With DFT-r2SCAN, we obtain for Ni6ScSi6 (P6/mmm) a volume of the conventional unit cell of 156.5 Å³ and a number of formula units Z of 1.
With DFT-r2SCAN, we obtain for AlAuZr (F-43m) a cell volume V (Z = 4) of 249.1 Å³.
With DFT (LDA), we obtain for B11 AgTi (P4/nmm) a unit cell volume of 64.69 Å³ and a number of formula units Z of 2.
Calculations on AgGeSb (P63mc) with r2SCAN-L yield a volume of the conventional unit cell of 142.8 Å³, a number of formula units Z of 2 and a volume per atom of 23.80 Å³.
Calculations on Sc3Ca2Se6 (C2/m) with MACE-MPA-0 (machine-learned potential) yield a unit cell volume (22 atoms) of 545.8 Å³.
Calculations on sodium periodate (Pnc2) with DFT-r2SCAN yield a conventional cell volume (Z = 2) of 152.9 Å³.
With CHGNet 0.3.0 (machine-learned potential), we obtain for AlScBi2O6 (P4/mmm) a unit-cell volume of 122.0 Å³, a number of atoms in the cell of 10 and a volume per atom of 12.20 Å³.
Calculations on URhPtAlSi (P4/nmm) with DFT-r2SCAN yield a conventional cell volume (10 atoms) of 175.5 Å³ and a volume per atom of 17.55 Å³.
With DFT-HSE06, we obtain for TaSi3CGe3 (Pmm2) a unit cell volume of 151.4 Å³, a number of formula units Z of 1 and a volume per atom of 18.92 Å³.
Calculations on HfZrRh (I4mm) with DFT-r2SCAN yield a cell volume of 113.5 Å³ and a number of formula units Z of 2.
With DFT-r2SCAN, we obtain for MnCrSi2 (P21) a volume of the conventional unit cell of 95.12 Å³, a number of atoms in the cell of 8 and a volume per atom of 11.89 Å³.
Calculations on NaInC2O6 (P21/c) with DFT-r2SCAN yield a conventional cell volume (Z = 2) of 227.8 Å³.
With DFT-PBEsol, we obtain for LiScRhSb (F-43m) a unit cell volume (Z = 4) of 257.3 Å³ and a volume per atom of 16.08 Å³.
With PET-OMAD-S (machine-learned potential), we obtain for NbTiZrN3 (Imm2) a unit cell volume of 126.7 Å³, a number of atoms in the cell of 12 and a volume per atom of 10.56 Å³.
With HSE06+D3, we obtain for SiH3I (Pmn21) a cell volume V of 219.5 Å³, a number of atoms in the cell of 10 and a volume per atom of 21.95 Å³.
With rVV10, we obtain for BAl4N2As3 (I-4m2) a unit cell volume (20 atoms) of 317.4 Å³.
Calculations on B1 lithium chloride with PET-OMat-S (machine-learned potential) yield a volume of the unit cell of 136.0 Å³ and a number of formula units Z of 4.
Calculations on WNb5 (Cmmm) with DFT-r2SCAN yield a unit-cell volume (Z = 2) of 210.7 Å³ and a volume per atom of 17.56 Å³.
With DFT-PBEsol, we obtain for CrMoC2 (P-3m1) a unit cell volume of 37.00 Å³ and a number of atoms in the cell of 4.
Calculations on PdNiReSe6 (P312) with rVV10 yield a volume of the unit cell (9 atoms) of 187.4 Å³.
Calculations on ordered GeS0.5Te0.5 (P4/mmm) with PBEsol+U yield a cell volume V (4 atoms) of 91.11 Å³.
Calculations on HfSeTe (P3m1) with PBE+D3(BJ) yield a unit cell volume (Z = 3) of 238.7 Å³.
Calculations on Ni2PtRuGe4 (Pm) with DFT-PBEsol yield a volume of the conventional unit cell (Z = 1) of 115.6 Å³.
With r2SCAN+D3, we obtain for Mg(OH)2 (Pna21) a unit-cell volume (20 atoms) of 151.0 Å³.
Calculations on Al4P2AsSb (Cm) with GFN1-xTB (tight binding) yield a unit cell volume of 354.7 Å³ and a number of formula units Z of 2.
With r2SCAN+D3(BJ), we obtain for GaAlN2 (P63mc) a unit-cell volume of 83.16 Å³, a number of formula units Z of 2 and a volume per atom of 10.40 Å³.
Calculations on Tl5Se2Br (I4/mcm) with HSE06+D3 yield a unit-cell volume (32 atoms) of 926.1 Å³.
With DFT-r2SCAN, we obtain for Ga3Mn4Nb2C3 (C2/c) a unit-cell volume of 594.7 Å³, a number of formula units Z of 4 and a volume per atom of 12.39 Å³.
Calculations on Ti2CaPbO6 (Pmm2) with MACE-MPA-0 (machine-learned potential) (remark: doubtful: it relaxed to a cell whose proportions differ from the given one's by over 8%) yield a cell volume V of 138.0 Å³ and a number of atoms in the cell of 10.
Calculations on Ca3Pd4Si4 (Immm) with DFT-r2SCAN yield a volume of the conventional unit cell (Z = 2) of 424.6 Å³ and a volume per atom of 19.30 Å³.
With DFT-PBEsol, we obtain for MgZnS2 (P-4m2) a conventional cell volume of 83.37 Å³ and a number of formula units Z of 1.
With MACE-MPA-0 (machine-learned potential), we obtain for NdSb2O4Cl (P4/mmm) a unit-cell volume (8 atoms) of 132.0 Å³.